monoclinic InSnTi (space group P2₁/m) | PBEsol+DMFT | electronic heat capacity coefficient γ 6.249 mJ/(mol K²)